Formula, Symmetry, Case, Method, Remark, Result
Ca3Cd2Cu2As4, #164, -, DSH, -, calculated smallest direct gap 0.974 eV
Ni2HfSnO6, #146, -, r2SCAN+U, -, net moment 0.00 μB per atom
ScTiCu4SiAl, #123, -, HSE06, -, density of states within about 0.2 eV of the Fermi level 0.278 states/eV per atom
YV2Al20, #227, "(110) surface, terminated by half a plane of VAl, with 2 Al beneath", r²SCAN, -, tensile surface stress averaged over directions 2.5 N/m
BS, R3m, -, r2SCAN+rVV10, -, mean Bader basin volume (B) 5.2 Å³; mean Bader basin volume (S) 22.3 Å³
Ti2VPt9, #123, -, r²SCAN, -, net moment 0.15 μB per atom
BaCdP4O12, #14, -, r²SCAN, -, "electrons per atom (filled shells, Ba 5p) 6.0; band centre from the valence band top (filled shells, Ba 5p) -9.53 eV; electrons per atom (filled shells, Cd 4d) 10; band centre from the valence band top (filled shells, Cd 4d) -5.37 eV; electrons per atom (filled shells, P 3p) 1.1; band centre from the valence band top (filled shells, P 3p) -5.48 eV"
YScBrCl2, #12, -, HSE06, -, calculated band gap 1.14 eV
Zr6CSb, #148, -, vdW-DF-cx, -, volume 20.5 Å³ per atom
LaYSb2O8, I-4, -, r²SCAN, -, bulk modulus 131 GPa
Bi2W2O9, Pbcn, "interstitial O, in the growth that favours it most", r2SCAN with HSE06 band edges, further charges may be stable, formation energy with Fermi level at valence band top (charge -2) 6.93 eV
BaCuFeF7, #9, -, r2SCAN+U, -, net moment 0.00 μB per atom
vertical PtSeS/MoSe2 heterostructure of monolayers, -, -, HSE06 with r2SCAN's spin-orbit shift, -, calculated lower sheet's gap 1.79 eV; calculated upper sheet's gap 2.11 eV
Ta2Co, #140, -, r²SCAN, -, shear modulus 82.4 GPa; Young's modulus 222 GPa; Poisson ratio 0.34; density 15.2 g/cm³; hydrostatic bulk modulus 237 GPa; universal anisotropy index 0.39
beta-HgB4O7, -, -, r²SCAN, -, rms displacement along one axis at 0 K (Hg) 0.035 Å; rms displacement along one axis at 0 K (B) 0.048 Å; rms displacement along one axis at 0 K (O) 0.049 Å
Ca2PbI6, #162, "two-dimensional crystal, 2 layers", r2SCAN+D3(BJ), -, cleavage energy 0.17 J/m²
Ni3InGe2, #191, -, r²SCAN, -, colour CIELAB (L*) 80; colour CIELAB (a*) -1; colour CIELAB (b*) 21; colour CIELAB (C*) 21
Ac3ZnGe, #12, -, r²SCAN, -, site moments (Zn) -0.04 μB
Y8Ge5Bi, #82, -, r²SCAN, -, "electrons per atom (filled shells, Bi 6s) 1.6; band centre from the Fermi level (filled shells, Bi 6s) -11.63 eV; electrons per atom (filled shells, Bi 6p) 3.8; band centre from the Fermi level (filled shells, Bi 6p) -3.10 eV"
BaHfS3, #127, -, r²SCAN, -, energy above hull 11 meV/atom; cohesive energy 5.58 eV/atom; density 5.54 g/cm³; formation energy with spin-orbit coupling -2.127 eV/atom
Y5SnTe5, C2/m, compare: mixture, PBEsol, -, volume in PBEsol 30.52 Å³ per atom; formation energy in PBEsol -1.350 eV per atom
NaPu(CO3)2, #26, -, r²SCAN, -, net moment 0.00 μB per atom
Sr6BiSe4, #63, -, r2SCAN+rVV10, -, electrons outside the atoms per formula unit 0.32
SrBi2S4, #63, -, r2SCAN+rVV10, -, field gradient Vzz (Sr) 5.54 ×10²¹ V/m²; field gradient's asymmetry (Sr) 0.38; quadrupole coupling size (Sr) 40.8 MHz; highest NQR line (Sr) 6.72 MHz; field gradient Vzz (Bi) -12.2 ×10²¹ V/m²; field gradient's asymmetry (Bi) 0.05